DFT results

| crystal | space group | case | functional | remark | result |
|---|---|---|---|---|---|
| Ti₅Si₂Bi | I4/mcm | - | r2SCAN | - | Fermi-level DOS projected onto Ti 3d orbitals (per eV per Ti atom) 1.20; Fermi-level DOS projected onto Si 3p orbitals (per eV per Si atom) 0.079; Fermi-level DOS projected onto Bi 6s orbitals (per eV per Bi atom) 0.009; Fermi-level DOS projected onto Bi 6p orbitals (per eV per Bi atom) 0.052 |
| CuRh₃Y₄ | P4/mmm | - | r2SCAN | - | shortest Y–Rh distance 2.96 Å; shortest Y–Cu distance 2.98 Å |
| Ag₃AsS₄(010) on Ag₂BaGeS₄(100) | - | - | r2SCAN+rVV10 | - | separation work 0.448 J m-2; d_min (film–substrate) 2.68 Å; interface dipole potential step ΔV -0.0397 eV |
| COS | R3m | - | HSE06+D3 | - | lowest zone-center optical phonon frequency (negative if imaginary) 88.83 cm^-1 |
| Ca2GaTaO6 | P21/c | - | r2SCAN | - | average phonon frequency of the Ca atoms 212 cm^-1; average phonon frequency of the Ga atoms 233 cm^-1; average phonon frequency of the Ta atoms 186 cm^-1; average phonon frequency of the O atoms 434 cm^-1 |
| gillespite (FeBaSi₄O₁₀) | - | - | r2SCAN+U | - | VB1–VB2 splitting in the spin channel of the VBM 0.00 eV; energy offset to the valence-band maximum of the other spin channel 0.28 eV |
| IrV₂ | I4/mmm | - | r2SCAN | - | Debye temperature from elastic constants 398.9 K |
| BiPtBa | P-6m2 | - | r2SCAN+rVV10 | - | ħω_p 3.85 eV; RMS Fermi velocity 4.84 ×10⁵ m/s; λ × ρ_0 19.4 ×10⁻¹⁶ Ω m²; smallest intraband plasma frequency 0.73 eV; max. plasma freq. 4.68 eV; ρλ along the most favorable axis 13.1 ×10⁻¹⁶ Ω m² |
| RhCa₂BaO₅ | Immm | - | r2SCAN | - | E_above_hull 17 meV atom⁻¹; cohesive energy 5.32 eV/atom; density 5.37 g/cm^3 |
| Cd₂TlRb₂F₇ | I4/mmm | - | r2SCAN | - | hole effective mass m_h* in the (001) plane 1.3 m_e |
| ZnPd₂Hf | Pmmn | - | r2SCAN | - | ε_2^inter(3 eV) 13; ε_2^inter(5 eV) 11 |
| Pt₃NiSi₄ | P2₁/m | - | r2SCAN | - | ε_2^inter(0.5 eV) 37; ε_2^inter(0.75 eV) 21; ε_2^inter(1 eV) 16; ε_2^inter(1.25 eV) 12; ε_2^inter(1.5 eV) 12; ε_2^inter(2 eV) 14 |
| Li2PrNdTe4 | P2/m | (31-1) surface | r2SCAN | - | surface formation energy 0.32 J m-2 |
| 2H-VS2 | P63/mmc | - | r2SCAN+rVV10 | - | average DOS within approximately ±0.2 eV of the Fermi level 0.177 states/eV per atom; spin polarisation of the electronic states near the Fermi level -47.94 %; maximum spin magnetic moment on a single atom 0.985 μ_B |
| PuNa₂Br₅ | Cmcm | - | r2SCAN+rVV10 shifted to the HSE06 gap | - | zero-frequency electronic refractive index 1.65; high-frequency dielectric constant 2.72; refractive index at a wavelength of 589 nm 1.67; Δn (long-wavelength limit) 0.039; double refraction for 589 nm light 0.041; V-number 40 |
| WMoO6 | P21/c | - | r2SCAN | - | G 75.7 GPa; Young's modulus E 148 GPa; Poisson's coefficient ν -0.02; density 6.06 g/cm^3; inverse volume compressibility 44.6 GPa; A^U 0.74 |
| CaMgC₂O₆(10-14) with a Nb(100) overlayer | - | - | r2SCAN+rVV10 with HSE06 band edges | this method failed a lab check: a barrier's change between two metals on one substrate | Schottky barrier Φ_n 1.99 eV; Schottky barrier Φ_p 5.21 eV |
| SnBrCl | Pnma | - | r2SCAN+rVV10 | - | electron mass parallel to the b-axis 0.29 m_e; electron effective mass m_e* along the c direction 1.4 m_e; a-axis electron effective mass 2.4 m_e |
| RuZrGe₂ | Pbam | - | r2SCAN | - | number of electrons in occupied 4d states per Zr atom 3.1; E_F-referenced center of mass of the occupied Zr 4d partial DOS -2.68 eV; number of electrons in occupied 4d states per Ru atom 7.4; E_F-referenced center of mass of the occupied Ru 4d partial DOS -2.84 eV; number of electrons in occupied 4s states per Ge atom 1.3; E_F-referenced center of mass of the occupied Ge 4s partial DOS -9.34 eV |
| Bi₄KF₁₃ | I-4 | vacancy on the K sublattice | r2SCAN with HSE06 band edges | further charges may be stable | acceptor ionization energy (0/-) 1.25 eV; (0/-) defect level below the bottom of the conduction band 5.35 eV |
| Fm-3m Mg2Si(110) on P4/nmm BaHCl(001) | - | - | r2SCAN+rVV10 | - | separation work 0.626 J m-2; d_min (film–substrate) 2.59 Å; interface dipole potential step ΔV 1.18 eV |
| Zn₅Ir₂La | Immm | - | r2SCAN | metallic, and in good metals electrons carry most of the heat | K/μ 2.46; compressional wave velocity 3.45 km s⁻¹; speed of sound (transverse waves) 1.77 km s⁻¹; mean sound velocity v_m 1.99 km s⁻¹; Debye temperature θ_D 226 K; κ_min 0.57 W m⁻¹ K⁻¹ |
| Ga₃Fe₂Y₃O₁₂ | Ia-3d | - | HSE06 | - | largest absolute integrated magnetization in any Fe atomic sphere 4.09 μ_B |
| Ti₅Ge₃ | Fmmm | neutral vacancy on the Ge sublattice (9-fold site), 32-atom cell | BEEF-vdW | - | average DOS within approximately ±0.4 eV of the Fermi level 1.143 states/eV per atom |
| AlGa₇As₈ | F-43m | p-type carriers | r2SCAN with spin–orbit coupling | - | Seebeck coefficient S at T = 300 K and doping concentration 1e+18 cm⁻³ 443 μV K⁻¹; Seebeck coefficient S at T = 300 K and doping concentration 1e+19 cm⁻³ 252 μV K⁻¹; Seebeck coefficient S at T = 300 K and doping concentration 1e+20 cm⁻³ 104 μV K⁻¹; Seebeck coefficient S at T = 300 K and doping concentration 1e+21 cm⁻³ 42 μV K⁻¹ |
| güggenite (MgCu₂O₃) | - | - | r2SCAN | - | magnitude of the Mg quadrupole coupling constant 7.53 MHz; max. NQR freq. (Mg) 2.19 MHz |
| CuBaP₂O₇ | P-1 | O 1s photoelectron line, reference: IrO2, in space group 136 | r2SCAN | - | E_B measured from E_VBM 529.82 eV; BE shift -0.18 eV; core-level shift in the initial-state approximation -2.76 eV; core-hole screening contribution to the binding energy shift 2.58 eV |
| SrCaIrZn | R3m | 193Ir Mössbauer spectrum | r2SCAN+rVV10 | - | Ir IS vs. Ir metal 1.48 mm/s |
| In0.75Ga0.25Sb/InSb on InSb(001) | - | - | HSE06 with spin–orbit coupling | a layer has next to no gap | conduction-band edge of InSb above that of In₀.₇₅Ga₀.₂₅Sb 0.101 eV; valence-band edge of In₀.₇₅Ga₀.₂₅Sb above that of InSb 0.063 eV; theoretical band gap of In₀.₇₅Ga₀.₂₅Sb -0.086 eV; theoretical band gap of InSb 0.077 eV |
| Cu6TaVS8 | P-4m2 | - | r2SCAN | - | rms atomic displacement of copper per Cartesian direction at 298 K 0.117 Å; rms atomic displacement of tantalum per Cartesian direction at 298 K 0.076 Å; rms atomic displacement of vanadium per Cartesian direction at 298 K 0.077 Å; rms atomic displacement of sulfur per Cartesian direction at 298 K 0.097 Å |
| Cu₃Pt₄Ni₂ | C2/m | - | r2SCAN | - | cell volume per atom 13.2 A^3/atom |
| Pd₄MgCa₂Sb₃ | P-4m2 | - | r2SCAN | - | λ_dip (reflectance) 440 nm; reflectivity at the bottom of the spectral dip 34 % |